Calculated properties

DFT-r2SCAN predicts that Ag5Au4Sn (space group P-1, triclinic) has a unit-cell volume (Z = 1) of 179.4 Å³.
DFT-r2SCAN gives Cu3AsS4 (space group I-42m, tetragonal) a unit-cell volume (Z = 2) of 289.9 Å³ and a volume per atom of 18.12 Å³.
PET-OMAD-S (machine-learned potential) predicts that Al3PAs2 (space group P3m1, trigonal) has a unit-cell volume (6 atoms) of 132.3 Å³.
MACE-MPA-0 (machine-learned potential) predicts that ordered Al0.5Ga0.5N (space group Pmc21, orthorhombic) has a unit-cell volume (8 atoms) of 89.47 Å³.